Ba₄SrO₅ [I4/m] by DFT-r2SCAN → calculated min. direct gap 2.53 eV